Calculated properties

[r2SCAN] Al2GaBiO6 (#15), (100) face, AlO2-terminated, with O beneath, from the bulk band edges: surface EA = 3.7 eV